crystal & space group & functional & result \\
\hline
C4H5CoN9 & P21/c & r2SCAN+rVV10 shifted to the HSE06 gap & photon energy hν at the 1 per micron onset of direct absorption 3.11 eV; calculated onset energy in excess of the band gap E$_{g}$ 0.02 eV; photon energy hν at the 10 per micron onset of direct absorption 3.88 eV; direct contribution to the absorption coefficient at 589 nm 0.00 per μm; maximum theoretical PV efficiency for a 0.5-micrometer-thick absorber (direct absorption only) 2.8 % \\
CaPb$_{2}$O$_{2}$Cl$_{2}$ & C2/m & r2SCAN+rVV10 shifted to the HSE06 gap & refractive index at 589 nm for light polarized at 12° to a 2.07; refractive index at 589 nm at 48° to the c axis 2.09; refractive index n along [010] at λ = 589 nm 2.14 \\